formula; symmetry; system; functional; remark; result; expt.
orthorhombic Ta2O5; Pmmn; In_{Ta} defect, x_In = 25%; MGGAC; doubtful: the moment doesn't fit the electron count, so bands are partly filled on this k-mesh; "calculated largest E_g near the Fermi energy 1.077 eV; calculated energy gap between occupied and unoccupied states 0.000 eV"; undoped Ta2O5 (phase not stated): band gap = 4.2 eV (300 K)
monoclinic Ga5AlNP5; Pm; neutral N_{P} defect (site 2 of 5), 24 atoms/cell; hybrid DFT (HSE06); -; "calculated largest E_g near the Fermi energy 0.933 eV; calculated energy gap between occupied and unoccupied states 0.933 eV"; -
weberite-type Ag2CoAlF7; -; neutral V_{F} defect (next to 1 Al), 44 atoms/cell; hybrid DFT (HSE06); -; "calculated largest E_g near the Fermi energy 1.343 eV; calculated energy gap between occupied and unoccupied states 0.829 eV; cell spin magnetic moment 13 μB; largest local magnetic moment (spin contribution) 2.728 μB"; -
chalcopyrite CuAlSe2; I-42d; In substituting for Cu, 1 in 10; DFT (r2SCAN); -; "calculated largest E_g near the Fermi energy 0.807 eV; calculated energy gap between occupied and unoccupied states 0.807 eV"; undoped CuAlSe2 (chalcopyrite, I-42d): band gap = 2.71 eV
M'-LuTaO4; P2/c; Au_{Ta} defect, sublattice concentration 1/4; HSEsol; doubtful; calculated largest E_g near the Fermi energy 3.085 eV; -
rhombohedral RbHS; R3m; neutral S_{i} defect, 36 atoms/cell; optPBE-vdW; -; "calculated largest E_g near the Fermi energy 2.823 eV; calculated energy gap between occupied and unoccupied states 2.823 eV"; -
Ag4Te11SI4; P1; middle pair; DFT-PBEsol; doubtful: it relaxed to a cell whose proportions differ from the given one's by over 8%; "calculated largest E_g near the Fermi energy 0.627 eV; calculated energy gap between occupied and unoccupied states 0.627 eV"; -
triclinic H4CdCN2OCl2; P-1; Se_{Cl} defect (2-fold site), sublattice concentration 1/8; HSE06+D3(BJ); -; "calculated largest E_g near the Fermi energy 2.933 eV; calculated energy gap between occupied and unoccupied states 1.545 eV; cell spin magnetic moment 1 μB; largest local magnetic moment (spin contribution) 0.530 μB"; -
Co2S25; P1; close pair; rVV10; -; "calculated largest E_g near the Fermi energy 0.395 eV; calculated energy gap between occupied and unoccupied states 0.395 eV"; -